First-principles data

Within DFT-PBEsol, FeCo2 (space group P-6m2) (remark: another spin order may be lower) is found to have a total spin moment per formula unit of 4.38 μB.
Within r²SCAN+rVV10, Lu4NH4 (space group P3m1) is found to have a total magnetic moment per formula unit of 0.00 Bohr magnetons.